DFT results

DFT (r2SCAN) run on Ti₉C₂O₄ (space group P-3c1) finished: reflectivity for light of wavelength 450 nm = 50 %, reflectivity for light of wavelength 550 nm = 49 %, reflectivity for light of wavelength 633 nm = 51 %, reflectivity for light of wavelength 650 nm = 52 %
hybrid DFT (HSE06) run on Ba2TiSnO6 (space group Fm-3m) finished: Hill shear modulus = 109.0 GPa, Hill Young's modulus E_H = 270.2 GPa, mixing enthalpy with respect to P4mm BaTiO₃ and P4mm BaSnO₃ = -2.487 meV/atom, ν_H = 0.239, polycrystalline P-wave velocity = 6.878 km/s, transverse sound velocity v_t of the polycrystalline aggregate = 4.026 km/s
r2SCAN+rVV10 run on C₁₀H₁₄NO₅P (space group P2₁) finished: energy above the convex hull = 168 meV/atom, E_coh = 4.77 eV/atom, calculated density = 1.53 g/cm^3
DFT (r2SCAN) run on Hg₃Pb₃S₂Se₄ (space group Cm) finished: hole effective mass m_h* harmonically averaged over directions = 0.551 m0
DFT (r2SCAN) run on V8CN2 (space group C2/m) finished: imaginary part of the dielectric constant due to interband transitions at 0.5 eV = 88, imaginary part of the dielectric constant due to interband transitions at 0.75 eV = 62, imaginary part of the dielectric constant due to interband transitions at 1 eV = 45, imaginary part of the dielectric constant due to interband transitions at 1.25 eV = 37, imaginary part of the dielectric constant due to interband transitions at 1.5 eV = 27, imaginary part of the dielectric constant due to interband transitions at 2 eV = 26
PET-MAD-S 1.6 (machine-learned potential) run on stannite-type copper cadmium tin selenide, +4.5% axial strain along [001] at fixed cross-section finished: minimum optical phonon frequency ω_min at the Γ point (imaginary modes negative) = 56.35 cm⁻¹
r2SCAN+rVV10 with HSE06 band edges run on rhombohedral AlF₃(0001) on a rhombohedral GaF₃(0001) substrate, fit 3 finished: valence-band edge of AlF₃ above that of GaF₃ = 0.179 eV, conduction-band edge of AlF₃ above that of GaF₃ = 3.16 eV
DFT (r2SCAN) run on Np2PH2Te (space group P-3m1) finished: calculated smallest direct gap = 0.12 eV, calculated E_g (with SOC) = 0.05 eV